{"compound": "CuGaAl4", "space_group": "I41/amd", "method": "r²SCAN", "abs(CQ) for Ga [MHz]": 0.701, "maximum gallium nuclear quadrupole resonance (NQR) frequency [MHz]": 0.351, "Al-site Vzz [×10²¹ V/m²]": -1.36, "Al-site field-gradient asymmetry parameter": 0.90, "abs(CQ) for Al [MHz]": 4.81, "maximum aluminum nuclear quadrupole resonance (NQR) frequency [MHz]": 1.29}
{"compound": "Na₃LiNp₃Se₈", "space_group": "R3̄m, no. 166", "method": "r2SCAN+rVV10", "abs(CQ) for Li [MHz]": 0.021, "maximum lithium nuclear quadrupole resonance (NQR) frequency [MHz]": 0.010}
{"compound": "NaMnNpBr₆", "space_group": "P3̄1c, no. 163", "method": "r2SCAN+U", "abs(CQ) for Mn [MHz]": 0.136, "maximum manganese nuclear quadrupole resonance (NQR) frequency [MHz]": 0.041, "Br-site Vzz [×10²¹ V/m²]": -12.5, "Br-site field-gradient asymmetry parameter": 0.50, "abs(CQ) for Br [MHz]": 93.5, "maximum bromine nuclear quadrupole resonance (NQR) frequency [MHz]": 48.6}
{"compound": "OsSbS", "space_group": "P2₁/c, no. 14", "method": "r²SCAN", "abs(CQ) for S [MHz]": 4.37, "maximum sulfur nuclear quadrupole resonance (NQR) frequency [MHz]": 2.39}